monoclinic CaSiP2O8 (C2/m) was studied in r2SCAN+D3(BJ)-ATM, where its atomic volume equals 10.9 Å³/atom.